First-principles data

Formula & Symmetry & Case & Theory & Sommerfeld coefficient [mJ/(mol K²)] \\
\hline
Hf2CoSn & P21/m & - & PBEsol+DMFT & 9.284 \\
CoNi3 & C2/m, no. 12 & - & PBEsol+DMFT & 65.84 \\
Ru3Ni2Co2 & C2/m, no. 12 & - & PBEsol+DMFT & 35.973 \\
CoPd2Ge7Sb & P1, no. 1 & - & PBEsol+DMFT & 9.83 \\
VW3CN3 & P3m1, no. 156 & (11-20) face, d_slab = 4.3 Å & PBEsol+DMFT & 21.760 \\
PtNi7 & Fm-3m, no. 225 & - & PBEsol+DMFT & 145.76 \\
Sr3MnN3 & P63/m, no. 176 & -1% (0001) biaxial strain & PBEsol+DMFT & 51.219 \\
FeCo4Sn5 & P4/mmm, no. 123 & - & PBEsol+DMFT & 44.36 \\
HfNbSe3Te & P3m1, no. 156 & - & PBEsol+DMFT & 8.622 \\
Rh3Cu2Ag2 & Cmcm, no. 63 & - & PBEsol+DMFT & 21.868 \\
MoReSe4 & P-6m2, no. 187 & - & PBEsol+DMFT & 11.226 \\
Ru13Ir3 & P4/mmm, no. 123 & at the lattice parameters of Fe13Ir3 & PBEsol+DMFT & 65.81 \\